La2SeF4 in R-3m, (10-11) surface / r2SCAN meta-GGA / VBM depth below vacuum 5.53 eV
antiperovskite Ca3BiN in Pm-3m, (110) surface, ending in half a plane of Ca over CaBiN, from the bulk band edges / HSE06 hybrid DFT / VBM depth below vacuum 1.97 eV
pyroxmangite (manganese(II) metasilicate), (01-1) surface, terminated by O (out of MnSiO4), with Mn, O, MnSiO3 (out of MnSiO4), O, MnSi, MnO2, 2 O, MnSi2O2, O, MnO3 and MnSi2 beneath, from the bulk band edges / r2SCAN+U / VBM depth below vacuum 6.20 eV
CaZn2F6 in P-31m, (10-10) surface, ending in half a plane of CaF2 over Zn, from the bulk band edges / r2SCAN meta-GGA / VBM depth below vacuum 8.11 eV
rocksalt strontium monosulfide, (110) surface, film thickness 8.4 Å / MS2 / VBM depth below vacuum 4.31 eV
RbNaCdO2, thin film exposing the (001) face, slab thickness of about 7 Å, indexed in the ordered cell, Rb atoms nearest the surface replaced with Cs / HLE17 / VBM depth below vacuum 4.31 eV
Ti2Mn2CoIrSi2 in P-4m2, (100) surface, ending in TiMnIrSi over TiMnCoSi, from the bulk band edges / HSE06 hybrid DFT / VBM depth below vacuum 4.62 eV
tetragonal La2MgO4 in I4/mmm, No. 139, (101) surface, terminated by a half-occupied layer of MgO, with O beneath, from the bulk band edges / r2SCAN meta-GGA / VBM depth below vacuum 5.06 eV
RbVF4·2H2O in C2/c, (11-1) surface, ending in Rb over H, from the bulk band edges / r2SCAN+U / VBM depth below vacuum 4.48 eV
2H-WTe2 in P63/mmc, (0001) surface / r2SCAN+rVV10 / VBM depth below vacuum 4.84 eV
rhombohedral AgAsO3 in R-3, No. 148, (11-23) surface / r2SCAN meta-GGA / VBM depth below vacuum 6.47 eV
BaMoF6 in P-1, (10-1) surface, ending in F over F, F and BaMo, from the bulk band edges / HSE06 hybrid DFT / VBM depth below vacuum 7.10 eV